| formula | symmetry | case | method | remark | substitution energy E_sub [eV] |
|---|---|---|---|---|---|
| tetragonal scheelite bismuth vanadium tetraoxide | - | substitutional germanium impurity at the bismuth site (Ge(Bi)), 1 of 4 replaced | r2SCAN+rVV10 | - | 1.92 |
| tetragonal ordered Ta0.5Nb0.5C | P4/mmm | substitutional hafnium impurity at the niobium site (Hf(Nb)), 1 of 8 replaced | LAK | doubtful: it includes the strain energy of another functional's geometry | -0.92 |
| TiWC | P3m1 | Mg substituting for Ti, 1 in 9 | PET-OMat-S (machine-learned potential) | - | 2.41 |
| 1T-hafnium(IV) sulfide | - | substitutional titanium impurity at the hafnium site (Ti(Hf)), 1 of 9 replaced | optB88-vdW | - | 1.08 |
| rhombohedral ordered Ge0.25Si0.75 | R3 | substitutional arsenic impurity at the germanium site (As(Ge)) (site 2 of 3), 1 of 6 replaced | PET-OMAD-S (machine-learned potential) | - | 0.37 |
| hexagonal Si2CGe | P6_3mc | substitutional phosphorus impurity at the carbon site (P(C)), 1 of 8 replaced | DFT-PBEsol | doubtful: it includes the strain energy of another functional's geometry | -0.68 |
| monoclinic ordered AlP0.25As0.5Sb0.25 | Pm | substitutional tellurium impurity at the antimony site (Te(Sb)), 1 of 4 replaced | DFT-PBEsol | - | 0.33 |
| hexagonal SrIn2As2 | P6_3/mmc | substitutional silicon impurity at the arsenic site (Si(As)), 1 of 12 replaced | DFT-PBEsol | doubtful | 1.46 |
| rhombohedral Li6SbBi | R-3m | substitutional germanium impurity at the bismuth site (Ge(Bi)), -0.5% (0001) biaxial strain ({111} of the parent cubic lattice), 1 out of 4 replaced | DFT-PBEsol | doubtful | 1.11 |
| tetragonal ordered SrZr0.5Ti0.5O3 | I4/m | substitutional lanthanum impurity at the strontium site (La(Sr)), 1 of 6 replaced | DFT-PBEsol | - | -0.35 |
| orthorhombic W2MoReSe8 | Pmm2 | substitutional arsenic impurity at the selenium site (As(Se)) (site 1 of 4), 1 of 16 replaced | rev-vdW-DF2 | - | 1.10 |
| trigonal NbSSe | P-3m1 | substitutional phosphorus impurity at the selenium site (P(Se)), 1 of 8 replaced | PET-OMat-S (machine-learned potential) | doubtful: it includes the strain energy of another functional's geometry | 1.51 |
| rhombohedral K4CdAs2 | R-3m | substitutional strontium impurity at the potassium site (Sr(K)) (10-fold site), 1 of 16 replaced | PET-OMat-S (machine-learned potential) | - | -0.74 |
| monoclinic ordered Ge0.8Si0.2 | Cm | substitutional gallium impurity at the germanium site (Ga(Ge)) (site 1 of 8), 1 of 24 replaced | MACE-MPA-0 (machine-learned potential) | - | 0.17 |
| rhombohedral PtTe | R-3m | substitutional bromine impurity at the tellurium site (Br(Te)), 1 of 14 replaced | rev-vdW-DF2 | - | 0.24 |
| trigonal LiTi3S6 | P-3m1 | substitutional tin impurity at the titanium site (Sn(Ti)) (site 2 of 2), 1 of 9 replaced | r2SCAN+rVV10 | doubtful: it includes the strain energy of another functional's geometry | 3.69 |